First-principles data

r2SCAN meta-GGA gives LaY2Ni2B2N3 [I4/mmm] a states at the Fermi level of 0.30 per eV per atom.
r2SCAN+U predicts that Li4Nb3V3Sb2O16 [Cm] has a volume of 11.9 Å³/atom.